Calculated properties

According to r²SCAN, tetragonal MgHf (space group P4/nmm, no. 129) has a volume of the unit cell (4 atoms) of 89.88 Å³.
At the r2SCAN+rVV10 level, tetragonal ScNi₂B₂ (space group I4/mmm, no. 139) shows a volume of the unit cell of 100.4 Å³, a number of formula units Z of 2 and a volume per atom of 10.04 Å³.
At the MACE-MPA-0 (machine-learned potential) level, tetragonal LaRu₂Ge₂ (space group I4/mmm, no. 139) shows a volume of the unit cell (Z = 2) of 193.0 Å³.
According to r2SCAN+rVV10, Cs2PoI6 (space group Fm-3m) has a volume of the unit cell of 1637 Å³ and a number of atoms in the cell of 36.
At the r²SCAN level, monoclinic B₄N₃P (space group Pm, no. 6) shows a volume of the unit cell of 58.59 Å³ and a number of formula units Z of 1.
At the r²SCAN level, hexagonal Co₆Si₂B (space group P6̄2m, no. 189) shows a volume of the unit cell of 90.36 Å³, a number of atoms in the cell of 9 and a volume per atom of 10.04 Å³.
At the GGA-PBE level, rhombohedral K₂HN (space group R3m, no. 160) shows a volume of the unit cell (hexagonal axes) of 258.9 Å³ and a number of formula units Z of 3.
According to B3LYP, hexagonal Ba₄Ge₃S₉Cl₂ (space group P6₃, no. 173) has a volume of the unit cell (36 atoms) of 1104 Å³.
At the Stillinger-Weber (force field) level, monoclinic Cd₅ZnTe₄Se₂ (space group Cm, no. 8) shows a volume of the unit cell (Z = 2) of 739.2 Å³.
According to r2SCAN+rVV10, monoclinic RbNaSiO₃ (space group P2₁, no. 4) has a volume of the unit cell of 172.3 Å³, a number of atoms in the cell of 12 and a volume per atom of 14.36 Å³.
According to vdW-DF3-opt1, monoclinic In₅GaAs₂Sb₄ (space group Cm, no. 8) has a volume of the unit cell of 759.0 Å³ and a number of atoms in the cell of 24.
At the MACE-MPA-0 (machine-learned potential) level, GeSiO4 (space group P21) shows a volume of the unit cell of 190.4 Å³ and a number of formula units Z of 2.
According to GFN1-xTB (tight binding), luzonite-type InGa₃N₄ has a volume of the unit cell (8 atoms) of 110.5 Å³.
According to GGA-PBEsol, rhombohedral Li₂Cd₂PSb (space group R3m, no. 160) has a volume of the unit cell (hexagonal axes) of 381.5 Å³ and a number of atoms in the cell of 18.
At the r2SCAN+rVV10 level, monoclinic BaS₂ (space group C2/c, no. 15) shows a volume of the unit cell (12 atoms) of 350.4 Å³.
At the r²SCAN level, monoclinic Ca₂CuAuN (space group P2₁/m, no. 11) shows a volume of the unit cell of 195.8 Å³, a number of formula units Z of 2 and a volume per atom of 19.58 Å³.